Calculated properties

DFT-r2SCAN run on rhombohedral GaTi6N (No. 148) finished: hull distance = 66 meV atom⁻¹, cohesive energy = 5.14 eV per atom, electronic density of states at the Fermi level N(E_F) = 0.72 per eV per atom, Sommerfeld constant without mass enhancement = 13.60 mJ/(mol K²), volumetric mass density = 5.07 g cm⁻³
r2SCAN+rVV10 run on cubic indium monotelluride (InTe) (No. 221) finished: hull distance = 322 meV atom⁻¹, cohesive energy = 2.69 eV per atom, electronic density of states at the Fermi level N(E_F) = 0.58 per eV per atom, Sommerfeld constant without mass enhancement = 2.74 mJ/(mol K²), volumetric mass density = 7.17 g cm⁻³, formation energy with SOC = -0.119 eV per atom; vs observed: InTe (I4/mcm): formation enthalpy -17.2 kcal/mol (298 K); InTe (tetragonal, I4/mcm): density 6.29 g/cm³
PBEsol+DMFT run on tetragonal Zn2WTi3 (No. 123) finished: electronic specific heat coefficient = 12.120 mJ/(mol K²)
DFT-r2SCAN run on tetragonal InCu2Pt6 (No. 136) finished: hull distance = 37 meV atom⁻¹, cohesive energy = 5.17 eV per atom, electronic density of states at the Fermi level N(E_F) = 0.50 per eV per atom, Sommerfeld constant without mass enhancement = 10.53 mJ/(mol K²), volumetric mass density = 17.42 g cm⁻³, formation energy with SOC = -0.227 eV per atom
DFT-r2SCAN run on K2PtCl4 (P4/mmm) finished: entropy at 298.15 K = 270.62 J/(mol K)
PBEsol+DMFT run on Ta2MoSiC4 (P3m1) finished: electronic specific heat coefficient = 10.840 mJ/(mol K²)
r2SCAN+rVV10 run on amorphous silicon-antimony-selenium (14 at.% Si, 15 at.% Sb and 71 at.% Se) (remark: a learned potential made the glass) finished: S_vib at room temperature = 4.88 k_B per atom, zero-point energy = 29.9 meV atom⁻¹
DFT-r2SCAN run on cubic Al20V2Gd (No. 227) finished: hull distance = 0.0 meV atom⁻¹, cohesive energy = 3.92 eV per atom, electronic density of states at the Fermi level N(E_F) = 0.33 per eV per atom, Sommerfeld constant without mass enhancement = 18.2 mJ/(mol K²), volumetric mass density = 3.55 g cm⁻³
DFT-r2SCAN run on tetragonal AuPd2Ca3 (No. 123) finished: hull distance = 25 meV atom⁻¹, cohesive energy = 3.70 eV per atom, electronic density of states at the Fermi level N(E_F) = 0.34 per eV per atom, Sommerfeld constant without mass enhancement = 4.80 mJ/(mol K²), volumetric mass density = 6.61 g cm⁻³, formation energy with SOC = -0.718 eV per atom
PBEsol+DMFT run on hexagonal Ni7Si (No. 187) finished: electronic specific heat coefficient = 84.00 mJ/(mol K²)
PBEsol+DMFT run on tetragonal Al4CoRu5 (No. 123) finished: electronic specific heat coefficient = 43.49 mJ/(mol K²)
r2SCAN, quasi-harmonic to first order, at constant pressure, with the electrons' part, if any run on hexagonal Sn2Cu3Pd3 (No. 187) finished: heat capacity at constant pressure at room temperature (r2SCAN) = 204.0 J/(mol K)